First-principles data

Formula & Symmetry & Theory & Main component Vzz of the EFG tensor at Rh [×10²¹ V/m²] & Rh quadrupolar asymmetry parameter ηQ & Main component Vzz of the EFG tensor at Ge [×10²¹ V/m²] & Ge quadrupolar asymmetry parameter ηQ & Size of the Ge NMR quadrupolar coupling CQ [MHz] & Maximum germanium nuclear quadrupole resonance (NQR) frequency [MHz] \\
\hline
Rh2Ni8Ge & No. 12 & r²SCAN & -1.07 & 0.98 & 1.08 & 0.22 & 5.12 & 0.850 \\